Simulation summary

| Crystal | Symmetry | Functional | Antimony-121 chemical isomer shift [mm/s] |
|---|---|---|---|
| Cs2KSbF6 | I4/m | r2SCAN, calibrated | -12.41 |